DFT results

Pb13Ga2Y5 in Pm by DFT (r2SCAN) => total magnetic moment per formula unit 0.00 μB
Ag2MnAlF7 in Ima2 by DFT (r2SCAN) => total magnetic moment per formula unit 0.00 μB
Hg9Ru9Sc17 in P4mm by MS2 => total magnetic moment per formula unit 0.00 μB
PrLi3Sb2 in P-3m1 by PBEsol+U+SOC (remark: other calculations of this phase find no net moment) => total magnetic moment per formula unit 1.97 μB